Formula; Space group; Method; Remark; Result
BaPO3; C2/m; DFT-PBEsol; doubtful: it relaxed to a cell whose proportions differ from the given one's by over 8%; "unit-cell volume 258.0 Å³; number of atoms in the cell 20"
In2GaAl2As5; Cm; PET-MAD-S 1.6 (machine-learned potential); -; "cell volume V 498.8 Å³; number of formula units Z 2"
Ba1 Bi1 H1 Mg1; P4/nmm; DFT-PBEsol; -; unit cell volume (Z = 2) 202.1 Å³
CdZnS2; P3m1; Stillinger-Weber (force field); -; unit cell volume (4 atoms) 88.62 Å³
Rh2ZrS5; P-1; r²SCAN+rVV10; -; "unit-cell volume (Z = 2) 301.6 Å³; volume per atom 18.85 Å³"
As1 S1 Sc1; P4/nmm; r²SCAN+rVV10; -; cell volume (6 atoms) 108.1 Å³
Ga3 P1 Sb2; P3m1; mBEEF; doubtful: the cell may not be fully relaxed; "unit cell volume 155.0 Å³; number of formula units Z 1"
Mn4 Sn3; Pnma; DFT-r2SCAN; -; "unit cell volume 546.3 Å³; number of formula units Z 4"